First-principles data

CdMg₃O₄ (#221) was studied in LAK, where its volume of the unit cell equals 86.42 Å³, its number of formula units Z equals 1 and its volume per atom equals 10.80 Å³.